Computed values

| crystal | symmetry | system | method | formation energy [eV] |
|---|---|---|---|---|
| C$_2$Ti$_3$Zr | P$\bar{3}$m1, No. 164 | neutral Zr monovacancy, pure-element reservoirs, 36-atom supercell | r²SCAN | 4.8 |